formula	symmetry	system	functional	remark	result
SiTe	Cmc21	-	r2SCAN + spin-orbit coupling	The undoped crystal's own electrons and holes change the coefficient by 10 μV/K or more up to 10¹⁸ per cm³ at 600 K and up to 10¹⁹ at 900 K, and the second set's often at heavier doping and lower temperature too. Those values, of which some even have their sign reversed, hang on the gap, and on giving electrons and holes the same relaxation time. r2SCAN usually makes a gap too narrow. HSE06 gives these bands a gap of 0.91 eV	undoped conductivity over relaxation time (a, 300 K) 1.4e-05 ×10¹⁸ per Ω m s; undoped conductivity over relaxation time (a, 600 K) 0.017 ×10¹⁸ per Ω m s; undoped conductivity over relaxation time (a, 900 K) 0.22 ×10¹⁸ per Ω m s; undoped conductivity over relaxation time (b, 300 K) 1.8e-05 ×10¹⁸ per Ω m s; undoped conductivity over relaxation time (b, 600 K) 0.018 ×10¹⁸ per Ω m s; undoped conductivity over relaxation time (b, 900 K) 0.22 ×10¹⁸ per Ω m s
C32H24N2O14Rh2	P-1	-	r2SCAN+rVV10	-	other spins edge below the valence band top 0.00 eV; other spins edge above the conduction band bottom 1.04 eV
Ca5In2Sn	No. 140	119Sn Mössbauer parameters	r²SCAN	-	isomer shift against CaSnO3 or SnO2 (Sn) 1.92 mm/s; quadrupole splitting (Sn) 0.14 mm/s; field gradient Vzz (Sn) -1.66 ×10²¹ V/m²; field gradient's asymmetry (Sn) 0.00
La3GaC	No. 12	-	r²SCAN	-	elastic constant (C11) 76.2 GPa; elastic constant (C12) 31.1 GPa; elastic constant (C13) 34.5 GPa; elastic constant (C22) 59.1 GPa; elastic constant (C23) 22.0 GPa; elastic constant (C33) 45.8 GPa